First-principles data

When the sodium barium ruthenium oxide NaBa$_3$RuO$_6$ [R$\bar{3}$c] is calculated with r2SCAN, the average QTAIM atomic volume of Na is 8.4 Å3, the average QTAIM atomic volume of Ba is 23.6 Å3, the average QTAIM atomic volume of Ru is 9.8 Å3 and the average QTAIM atomic volume of O is 14.5 Å3.